First-principles data

## monoclinic Fr2GeS3 (space group No. 12)
r2SCAN+SOC results
valence-band spin-splitting energy: 0.00 meV
α (VB spin splitting): 0.00 eV Å
energy separation of the spin-split conduction bands: 0.00 meV
linear spin-splitting coefficient of the conduction band: 0.00 eV Å

## orthorhombic Pb2O3 (space group No. 62)
r2SCAN+SOC results
valence-band spin-splitting energy: 0.00 meV
α (VB spin splitting): 0.00 eV Å
energy separation of the spin-split conduction bands: 0.00 meV
linear spin-splitting coefficient of the conduction band: 0.00 eV Å

## tetragonal Zr2BaNaF11 (space group No. 88)
r2SCAN+SOC results
valence-band spin-splitting energy: 0.00 meV
α (VB spin splitting): 0.00 eV Å
energy separation of the spin-split conduction bands: 0.00 meV
linear spin-splitting coefficient of the conduction band: 0.00 eV Å

## triclinic RhPS4 (space group No. 2)
r2SCAN+SOC results
valence-band spin-splitting energy: 0.00 meV
α (VB spin splitting): 0.00 eV Å
energy separation of the spin-split conduction bands: 0.00 meV
linear spin-splitting coefficient of the conduction band: 0.00 eV Å

## SrAsF5 (space group Pbcm)
r2SCAN+SOC results
valence-band spin-splitting energy: 0.00 meV
α (VB spin splitting): 0.00 eV Å
energy separation of the spin-split conduction bands: 0.00 meV
linear spin-splitting coefficient of the conduction band: 0.00 eV Å

## monoclinic SnScF7 (space group No. 4)
r2SCAN+SOC results
valence-band spin-splitting energy: 1 meV
energy separation of the spin-split conduction bands: 0.00 meV

## triclinic La3BO3S3 (space group No. 2)
r2SCAN+SOC results
valence-band spin-splitting energy: 0.00 meV
α (VB spin splitting): 0.00 eV Å
energy separation of the spin-split conduction bands: 0.00 meV
linear spin-splitting coefficient of the conduction band: 0.00 eV Å

## Ba2Sn (space group Pnma)
r2SCAN+SOC results
valence-band spin-splitting energy: 0.00 meV
α (VB spin splitting): 0.00 eV Å
energy separation of the spin-split conduction bands: 0.00 meV
linear spin-splitting coefficient of the conduction band: 0.00 eV Å

## Ca4ZrN4 (space group P-1)
r2SCAN+SOC results
valence-band spin-splitting energy: 0.00 meV
α (VB spin splitting): 0.00 eV Å
energy separation of the spin-split conduction bands: 0.00 meV
linear spin-splitting coefficient of the conduction band: 0.00 eV Å

## Rb2PbCdCl6 (space group Fm-3m)
r2SCAN+SOC results
valence-band spin-splitting energy: 0.00 meV
α (VB spin splitting): 0.00 eV Å
energy separation of the spin-split conduction bands: 0.00 meV
linear spin-splitting coefficient of the conduction band: 0.00 eV Å

## monoclinic C16H18 (space group No. 15)
r2SCAN+SOC results
valence-band spin-splitting energy: 0.00 meV
α (VB spin splitting): 0.00 eV Å
energy separation of the spin-split conduction bands: 0.00 meV
linear spin-splitting coefficient of the conduction band: 0.00 eV Å

## tetragonal PdK5O2I (space group No. 123)
r2SCAN+SOC results
valence-band spin-splitting energy: 0.00 meV
α (VB spin splitting): 0.00 eV Å
energy separation of the spin-split conduction bands: 0.00 meV
linear spin-splitting coefficient of the conduction band: 0.00 eV Å

## tetragonal RaLi4N2 (space group No. 141)
r2SCAN+SOC results
valence-band spin-splitting energy: 0.00 meV
α (VB spin splitting): 0.00 eV Å
energy separation of the spin-split conduction bands: 0.00 meV
linear spin-splitting coefficient of the conduction band: 0.00 eV Å

## monoclinic CsKNiC4N4 (space group No. 15)
r2SCAN+SOC results
valence-band spin-splitting energy: 0.00 meV
α (VB spin splitting): 0.00 eV Å
energy separation of the spin-split conduction bands: 0.00 meV
linear spin-splitting coefficient of the conduction band: 0.00 eV Å

## monoclinic RbHSO4 (space group No. 14)
r2SCAN+SOC results
valence-band spin-splitting energy: 0.00 meV
α (VB spin splitting): 0.00 eV Å
energy separation of the spin-split conduction bands: 0.00 meV
linear spin-splitting coefficient of the conduction band: 0.00 eV Å

## W3MoSe4S4 (space group P-6m2)
r2SCAN+SOC results
valence-band spin-splitting energy: 430 meV
energy separation of the spin-split conduction bands: 23 meV

## SrB2Se4 (space group P21/c)
r2SCAN+SOC results
valence-band spin-splitting energy: 0.00 meV
α (VB spin splitting): 0.00 eV Å
energy separation of the spin-split conduction bands: 0.00 meV
linear spin-splitting coefficient of the conduction band: 0.00 eV Å

## monoclinic C5H3BrO2 (space group No. 14)
r2SCAN+SOC results
valence-band spin-splitting energy: 0.00 meV
α (VB spin splitting): 0.00 eV Å
energy separation of the spin-split conduction bands: 0.00 meV
linear spin-splitting coefficient of the conduction band: 0.00 eV Å

## Ba3WO6 (space group R-3)
r2SCAN+SOC results
valence-band spin-splitting energy: 0.00 meV
α (VB spin splitting): 0.00 eV Å
energy separation of the spin-split conduction bands: 0.00 meV
linear spin-splitting coefficient of the conduction band: 0.00 eV Å

## triclinic C6H8N12Zn (space group No. 2)
r2SCAN+SOC results
valence-band spin-splitting energy: 0.00 meV
α (VB spin splitting): 0.00 eV Å
energy separation of the spin-split conduction bands: 0.00 meV
linear spin-splitting coefficient of the conduction band: 0.00 eV Å

## PtRhSbO6 (space group P-31c)
r2SCAN+SOC results
valence-band spin-splitting energy: 0.00 meV
α (VB spin splitting): 0.00 eV Å
energy separation of the spin-split conduction bands: 0.00 meV
linear spin-splitting coefficient of the conduction band: 0.00 eV Å

## monoclinic C2H12BI3N2 (space group No. 11)
r2SCAN+SOC results
valence-band spin-splitting energy: 0.00 meV
α (VB spin splitting): 0.00 eV Å
energy separation of the spin-split conduction bands: 0.00 meV
linear spin-splitting coefficient of the conduction band: 0.00 eV Å

## MgPtTeO6 (space group P42nm)
r2SCAN+SOC results
valence-band spin-splitting energy: 69 meV
α (VB spin splitting): 0.23 eV Å
energy separation of the spin-split conduction bands: 0.00 meV
linear spin-splitting coefficient of the conduction band: 0.17 eV Å

## rhombohedral MoLa6O12 (space group No. 148)
r2SCAN+SOC results
valence-band spin-splitting energy: 0.00 meV
α (VB spin splitting): 0.00 eV Å
energy separation of the spin-split conduction bands: 0.00 meV
linear spin-splitting coefficient of the conduction band: 0.00 eV Å